Simulation summary

At the r2SCAN level, RhRu3Te8 (space group R-3) shows a shear elastic modulus of 79 GPa and a Young's modulus of elasticity of 193 GPa.
According to r²SCAN+rVV10, La3IrBiO (space group P2_1/m) has a shear elastic modulus of 25.9 GPa, a Young's modulus of elasticity of 67.0 GPa, a Poisson's ratio of 0.30, a ρ of 7.88 g/cc, a bulk modulus of 54.0 GPa and a Ranganathan–Ostoja-Starzewski anisotropy index of 0.41.